DFT results

crystal	symmetry	method	density of states within about 0.4 eV of the Fermi level [states/eV per atom]
PtPdNi2Ge4	Pm	rev-vdW-DF2	0.313